Simulation summary

MgV4Rh5 (P4/mmm)
functional: r2SCAN
product of resistivity and electron mean free path along the least favourable axis: 14.8 ×10⁻¹⁶ Ω m²

Gd2I5 (P21/m, #11)
functional: r2SCAN+rVV10
ΔEf: -1.6 eV/atom